Compound; Symmetry; Case; Functional; Remark; Result
Hf2YCa3As6; C2/m, #12; -; r2SCAN; -; resistivity–mean free path product along the worst axis 65.1 ×10⁻¹⁶ Ω m²
PuAgCaCl6; P-31c, #163; -; HSE06; -; calculated minimum direct energy gap 3.53 eV
Mn0.25Mg0.75V2O4; I41/a, #88; random substitutional alloy; r2SCAN+U; -; average volume per atom 10.8 Å³/atom
In5Co2Ti2Zr2; P2/m, #10; -; r2SCAN; metallic, and in good metals electrons carry most of the heat; "Pugh ratio (K/G) 1.62; longitudinal wave velocity 4.88 km/s; shear-wave speed cs 2.84 km/s; Debye sound velocity vD 3.15 km/s; T_Debye 350 K; theoretical minimum κL 0.82 W m-1 K-1"
Rh2BaGeAs; I4mm, #107; biaxially strained by +3% in the (001) plane; PBEsol+DMFT; -; "largest paramagnetic-state d-shell local moment at long times 0.076 μ_B; largest instantaneous d-shell magnetic moment 1.189 μ_B; quasiparticle mass enhancement 1/Z 1.085"
SnBiKCl6; P42nm, #102; -; r2SCAN+rVV10; -; "3p-projected electron count per K site in the occupied bands 6.0; band center ε_3p − E_VBM of occupied K states -12.40 eV; 6s-projected electron count per Bi site in the occupied bands 2.0; band center ε_6s − E_VBM of occupied Bi states -9.84 eV; 6p-projected electron count per Bi site in the occupied bands 1.8; 5s-projected electron count per Sn site in the occupied bands 1.9"
In2MgBa2Sb4; C2/m, #12; -; r2SCAN+rVV10; -; elastic tensor component C46 5.4 GPa
RbK3Ge2As4; Cm, #8; under uniaxial strain of +1% in the [100] direction; r2SCAN; -; "lattice constant a 15.41 Å; length of lattice vector b 6.576 Å; unit-cell parameter c 7.110 Å; calculated density 3.379 g/cm³; nearest-neighbor distance averaged over all atoms 2.863 Å; minimum first-shell distance around Rb 3.496 Å"